Computed values

crystal; symmetry; system; functional; result
KZn4P3; R-3m; C on P's site, site 3b at 0 0 0.5, in the growth that favours it most; r2SCAN with HSE06 band edges; formation energy with Fermi level in mid gap 2.01 eV
Ba2SrPbSe4; P2/m, No. 10; -; r2SCAN+rVV10; "hole mass (at 15° from [101]) 0.75 m_e; hole mass (along b) 0.78 m_e; hole mass (at 15° from [10−1]) 1.8 m_e"
CdInPSe; R3m, No. 160; substitutional vanadium impurity at the indium site; r2SCAN+rVV10, against HSE06's band edges; "defect's donor level, below the conduction-band bottom 1.10 eV; defect's deepest level, from the nearer band edge 0.26 eV"
Pd3Bi2As; Cmc2_1, No. 36; -; r²SCAN; "field gradient Vzz (Bi) 41.9 ×10²¹ V/m²; field gradient's asymmetry (Bi) 0.65; quadrupole coupling size (Bi) 427 MHz; highest NQR line (Bi) 68.7 MHz; field gradient Vzz (As) -6.19 ×10²¹ V/m²; field gradient's asymmetry (As) 0.27"